Mn3HgSeTe3 (space group #156) was studied in PBEsol+DMFT (remark: not the ground state), where its largest lasting moment of a d shell in the paramagnet equals 4.848 μB and its largest instantaneous moment of a d shell equals 4.864 μB.
Ga2NiCo2IrMn2 (space group #115) was studied in PBEsol+DMFT, where its largest lasting moment of a d shell in the paramagnet equals 3.501 μB and its largest instantaneous moment of a d shell equals 3.672 μB.
MoTaC2 (space group #187) (2 + 2 superlattice) was studied in PBEsol+DMFT, where its largest lasting moment of a d shell in the paramagnet equals 0.025 μB, its largest instantaneous moment of a d shell equals 1.708 μB and its mass enhancement of the quasiparticles equals 1.016.
ZnRh3La2 (space group #166) was studied in PBEsol+DMFT, where its largest lasting moment of a d shell in the paramagnet equals 0.025 μB, its largest instantaneous moment of a d shell equals 1.179 μB and its mass enhancement of the quasiparticles equals 1.084.